r²SCAN shifted to the HSE06 gap predicts that SbP2O6F in C2/c has a n (E ∥ b, λ = 589 nm) of 1.65, an index of refraction at 589 nm for light polarized perpendicular to the ab-plane of 1.69 and a refractive index n along [100] at λ = 589 nm of 1.71.
DFT-r2SCAN predicts that aluminate sodalite Sr4Al6WO16 in #217 has a mass per unit volume of 3.65 g/cm3, an energy relative to competing phases of 22 meV atom⁻¹ and a cohesive energy of the solid of 6.25 eV atom⁻¹.
DFT-r2SCAN gives Al1 Co1 Sc1 in #63 a maximum local moment m_max of 1.46 μB, a saturation magnetization of 0.00 T, an unsigned degree of spin polarisation at E_F of 0.00 % and an energy change from FM to the most stable non-FM ordering of -30 meV per magnetic atom.
r²SCAN with HSE06 band edges gives substitutional Pr on the Al site in rhombohedral Al4C3 in R-3m, No. 166 (Wyckoff site 6c, atomic coordinates 0, 0, 0.29) (remark: 4f levels left out) a (+/0) donor level above the valence band of 0.38 eV and a (+/0) donor level below the conduction band of 1.78 eV.
DFT-r2SCAN predicts that Cs1 O2 Sm1 in #194 has a m_e* (∥ ab) of 0.44 m_0 and an electron effective mass along the c axis of 0.69 m_0.
HISS predicts that the (001) surface of Ta6RhPt5 in Immm (17.8 Å film) has a calculated VBM–CBM gap of 0.00 eV.
r²SCAN-L gives As1 Ba1 Ge1 in #187 a mean atomic volume of 29.1 Å^3/atom.
DFT-HSE06 predicts that a sheet of F8 Ge2 Zr1 in #12 (3 layers) has a calculated VBM–CBM gap of 5.76 eV.
DFT-PBEsol gives Al5 In2 P7 in #160 an elastic tensor component C13 of 44.54 GPa, an elastic tensor component C33 of 154.1 GPa, an elastic tensor component C44 of 35.84 GPa, a ν_H of 0.282, a hardness (Vickers, empirical estimate) of 6.180 GPa and a speed of sound (longitudinal, polycrystalline) of 6.529 km s⁻¹.
r²SCAN+rVV10 and r²SCAN gives S3 Sb1 Tl3 in #160 a hole Fröhlich parameter α_h of 1.24, a stabilisation energy of the hole polaron of 27 meV, a m* (hole polaron) of 0.72 m_0 and an average LO phonon energy of 21 meV.
r²SCAN + spin-orbit coupling gives As3 Ga1 In2 in #119 (remark: The undoped crystal's own electrons and holes change the coefficient by 10 μV/K or more up to 10¹⁹ per cm³ at 600 K and up to 10¹⁹ at 900 K, and the second set's often at heavier doping and lower temperature too. Those values, of which some even have their sign reversed, hang on the gap, and on giving electrons and holes the same relaxation time. r2SCAN usually makes a gap too narrow. HSE06 gives these bands a gap of 0.49 eV) a σ_a/τ (undoped, 600 K) of 0.37 ×10¹⁸ per Ω m s, a σ_a/τ (undoped, 900 K) of 1.1 ×10¹⁸ per Ω m s and an intrinsic σ/τ along c at 900 K of 0.87 ×10¹⁸ per Ω m s.
r²SCAN + spin-orbit coupling gives Na3 S8 Sc3 Ti1 in #166 an energy separation of the spin-split valence bands of 0.00 meV, a valence-band spin-splitting coefficient α of 0.00 eV Å, a CB spin splitting of 0.00 meV and a CB spin-splitting coefficient α of 0.00 eV Å.
DFT-r2SCAN predicts that ScNbRu2 in P4/mmm has an absolute value of the nuclear quadrupole coupling constant of niobium of 1.94 MHz, a highest Nb NQR frequency of 0.323 MHz, a V_zz(Ru) of 0.25 ×10²¹ V/m², an EFG asymmetry parameter η at the Ru site of 0.00, an absolute value of the nuclear quadrupole coupling constant of ruthenium of 2.74 MHz and a highest Ru NQR frequency of 0.823 MHz.
r²SCAN+rVV10 gives CrTeSe in P3m1 a shear modulus of 16.2 GPa, a Young's modulus of elasticity of 42.7 GPa, a Poisson's ratio ν of 0.32, a mass per unit volume of 6.14 g/cm3, a bulk modulus (K) of 34.1 GPa and a universal anisotropy factor A_U of 2.0.
DFT-r2SCAN predicts that Eu3 O8 Ta2 in #88 has a maximum local moment m_max of 6.74 μB, a saturation magnetization of 1.33 T and an energy change from FM to the most stable non-FM ordering of 2 meV per magnetic atom.
DFT-r2SCAN predicts that Ag4 As1 Se3 in #9 has a minimum arsenic–selenium bond distance d_min of 2.41 angstrom, a minimum silver–selenium bond distance d_min of 2.56 angstrom and a minimum silver–arsenic bond distance d_min of 2.70 angstrom.
DFT-HSE06 predicts that Rb2HgSnSe4 in I-42m has a calculated smallest valence-to-conduction band separation at the same k-point of 2.44 eV, a calculated E_g (with SOC) of 2.31 eV and a calculated minimum direct band gap with spin-orbit coupling of 2.31 eV.
r²SCAN with HSE06 band edges predicts that a vacant O site (Vac_{O}) in Al4 Ba6 O15 Sc2 in #13 (site 4g at 0.32 0.18 0.69, in the growth that favours it most) (remark: further charges may be stable) has a charge-state +2 formation energy (E_F at the VB maximum) of -6.76 eV, a charge-state +1 formation energy (E_F at the VB maximum) of -3.14 eV, a charge-state 0 formation energy (E_F at the VB maximum) of 0.29 eV, a charge-state -1 formation energy (E_F at the VB maximum) of 5.21 eV and a charge-state -2 formation energy (E_F at the VB maximum) of 10.36 eV.
r²SCAN+D3(BJ) predicts that C1 S14 in #166 (+3% biaxial strain in the (0001) plane) has a directional harmonic mean hole mass ⟨1/m_h*⟩⁻¹ of 2.428 m_0, an E_strain of 2.723 meV atom⁻¹ and an average in-plane stress (σ_xx + σ_yy)/2 (tensile > 0) of 0.523 GPa.
r²SCAN + spin-orbit coupling gives HfFe4Rh in F-43m a μ₀M_spin of 1.49 T.
DFT-PBEsol gives Ge2 Ni1 Ru1 Sr1 in #119 (+3% biaxial strain in the (001) plane, other dimensions held) a lowest ω_opt(Γ) (< 0 if imaginary) of 116.3 1/cm.
DFT-r2SCAN gives chalcopyrite BeSnN2 (at 600 K) a frequency at 50% cumulative lattice thermal conductivity for 100 nm grains of 103 1/cm and a frequency at 90% cumulative lattice thermal conductivity for 100 nm grains of 392 1/cm.
DFT-HSE06 gives Ba2 Np1 S6 Tl3 in #12 a calculated VBM–CBM gap of 1.44 eV.
DFT-r2SCAN gives Cu1 Mn1 S4 Tl2 in #70 a V_zz(Tl) of -6.33 ×10²¹ V/m², an EFG asymmetry parameter η at the Tl site of 0.45, a V_zz(Cu) of 0.94 ×10²¹ V/m², an EFG asymmetry parameter η at the Cu site of 0.47, an absolute value of the nuclear quadrupole coupling constant of copper of 4.99 MHz and a highest Cu NQR frequency of 2.58 MHz.